Computed values

* rock-salt EuSe [Fm-3m]: rVV10 cell volume (Z = 4) 228.4 Å³, volume per atom 28.55 Å³
* Al2Ga2P3As [P3m1]: SevenNet-0 (machine-learned potential) unit-cell volume 172.3 Å³, number of formula units Z 1
* ordered HgSe₀.₇₅S₀.₂₅ [Amm2]: vdW-DF-cx unit-cell volume (16 atoms) 482.7 Å³
* GaTiB [P6̄m2]: DFT-PBEsol cell volume V 35.82 Å³, number of atoms in the cell 3
* Ba₂SbAs₃P₂ [P1]: PET-OMAD-S (machine-learned potential) cell volume V 218.7 Å³, number of formula units Z 1, volume per atom 27.34 Å³
* AgCoS2 [C2/m]: PET-OMat-S+D3(BJ) (machine-learned potential) cell volume V (8 atoms) 133.1 Å³
* CsAgTe [P4/nmm]: DFT (LDA) unit cell volume (6 atoms) 193.7 Å³
* AgNaBrI [R3m]: PBE+D3(BJ) conventional cell volume (hexagonal axes) 330.6 Å³, number of atoms in the cell 12
* perovskite-type Rh₃GdB: DFT-r2SCAN unit cell volume 73.70 Å³, number of formula units Z 1
* In₂KCP [P4mm]: DFT-r2SCAN unit-cell volume (Z = 1) 127.8 Å³, volume per atom 25.57 Å³
* Al₂SbBi [I4̄2d]: DFT-HSE06 volume of the unit cell (16 atoms) 490.2 Å³
* AlNbZrC [P3̄m1]: TPSS conventional cell volume (Z = 2) 127.0 Å³
* BiLuO₂ [R3̄m]: MACE-MPA-0 (machine-learned potential) conventional cell volume (hexagonal axes, Z = 3) 211.0 Å³
* Ga₂Ni₂Ir₂FeHf [P4̄m2]: DFT-PBEsol unit cell volume 107.5 Å³, number of formula units Z 1
* zinc-blende MnTe: DFT-r2SCAN unit cell volume (8 atoms) 259.7 Å³
* Bi₂In₂Ca [P6₃/mmc]: PET-OMAD-S (machine-learned potential) conventional cell volume (10 atoms) 335.6 Å³
* AlCs₂F₅ [P4/mmm]: DFT-r2SCAN unit cell volume 166.1 Å³, number of atoms in the cell 8
* Y₃La₃P₂As₄ [C2]: DFT-PBEsol cell volume 612.5 Å³, number of formula units Z 2, volume per atom 25.52 Å³
* MgZnSn4O10 [Amm2]: DFT-r2SCAN unit cell volume 418.4 Å³, number of atoms in the cell 32
* ScCu2 [I4/mmm]: DFT-r2SCAN unit cell volume (6 atoms) 88.98 Å³, volume per atom 14.83 Å³
* Sn₂Si₂CGe₃ [Amm2]: DFT (LDA) cell volume V 328.2 Å³, number of formula units Z 2
* CuSc₃ [Pnma]: DFT-r2SCAN volume of the unit cell (Z = 4) 334.9 Å³
* Ni2MnSi [Fm-3m]: DFT-r2SCAN unit cell volume 181.8 Å³, number of formula units Z 4, volume per atom 11.36 Å³
* AgScTe₂ [P3̄m1]: PET-OMAD-S (machine-learned potential) volume of the conventional unit cell (Z = 1) 100.5 Å³